PET-MAD corrected by r2SCAN, by classical dynamics at 300 K predicts that rutile tin(IV) oxide (P4<sub>2</sub>/mnm) (temperature: 1200) has a linear thermal expansivity at 300 K by molecular dynamics using an interatomic potential corrected by density functional theory of 6.0 ppm/K.